Simulation summary

| crystal | space group | theory | result |
|---|---|---|---|
| Ni6GeAs | P4/mmm | r2SCAN | interband ε2 (0.5 eV) 31; interband ε2 (0.75 eV) 22; interband ε2 (1 eV) 41; interband ε2 (1.25 eV) 65; interband ε2 (1.5 eV) 62; interband ε2 (2 eV) 25 |
| hexagonal Sc3Pd2PtIn3 | P-62m | r2SCAN | interband ε2 (0.5 eV) 27; interband ε2 (0.75 eV) 25; interband ε2 (1 eV) 32; interband ε2 (1.25 eV) 26; interband ε2 (1.5 eV) 25; interband ε2 (2 eV) 24 |
| Hf12InAl3 | P4/mmm | r2SCAN | interband ε2 (3 eV) 16; interband ε2 (5 eV) 7.0 |
| trigonal CaYRh2As2 | P-3m1 | r2SCAN | interband ε2 (0.5 eV) 30; interband ε2 (0.75 eV) 15; interband ε2 (1 eV) 26; interband ε2 (1.25 eV) 15; interband ε2 (1.5 eV) 9.0; interband ε2 (2 eV) 7.7 |
| MoRhPt | Imm2 | r2SCAN | interband ε2 (3 eV) 31; interband ε2 (5 eV) 7.4 |
| CsCePdS3 | P21/m | r2SCAN+rVV10 | interband ε2 (0.5 eV) 1.8; interband ε2 (0.75 eV) 4.4; interband ε2 (1 eV) 3.7; interband ε2 (1.25 eV) 4.5; interband ε2 (1.5 eV) 4.9; interband ε2 (2 eV) 3.6 |
| orthorhombic TiIn2 | Cmmm | r2SCAN | interband ε2 (0.5 eV) 49; interband ε2 (0.75 eV) 37; interband ε2 (1 eV) 29; interband ε2 (1.25 eV) 26; interband ε2 (1.5 eV) 25; interband ε2 (2 eV) 22 |
| monoclinic Ca3Ag4Al7 | C2/m | r2SCAN | interband ε2 (3 eV) 9.7; interband ε2 (5 eV) 4.4 |
| hexagonal Sc2Ru12P7 | P-6 | r2SCAN | interband ε2 (0.5 eV) 38; interband ε2 (0.75 eV) 40; interband ε2 (1 eV) 30; interband ε2 (1.25 eV) 32; interband ε2 (1.5 eV) 30; interband ε2 (2 eV) 25 |
| orthorhombic Sr3Ga3Al8 | Immm | r2SCAN | interband ε2 (0.5 eV) 93; interband ε2 (0.75 eV) 43; interband ε2 (1 eV) 35; interband ε2 (1.25 eV) 26; interband ε2 (1.5 eV) 26; interband ε2 (2 eV) 28 |
| tetragonal CuAg2Au | P4/nmm | r2SCAN | interband ε2 (0.5 eV) 95; interband ε2 (0.75 eV) 30; interband ε2 (1 eV) 9.9; interband ε2 (1.25 eV) 4.7; interband ε2 (1.5 eV) 2.6; interband ε2 (2 eV) 2.3 |
| YCoGe3 | I4mm | r2SCAN | interband ε2 (0.5 eV) 29; interband ε2 (0.75 eV) 45; interband ε2 (1 eV) 24; interband ε2 (1.25 eV) 29; interband ε2 (1.5 eV) 43; interband ε2 (2 eV) 27 |